DFT results

Q: What does r²SCAN give for Rh$_4$YGe$_2$ in Pnma?
A: The elastic constant (C11) is 275 GPa, the elastic constant (C12) is 141 GPa, the elastic constant (C13) is 148 GPa, the elastic constant (C22) is 273 GPa, the elastic constant (C23) is 142 GPa and the elastic constant (C33) is 244 GPa.

Task: estimate the SevenNet-0 (machine-learned potential) result for Hg$_2$Cd$_2$BeS$_5$ in P1.
Answer: energy of formation -0.5 eV/atom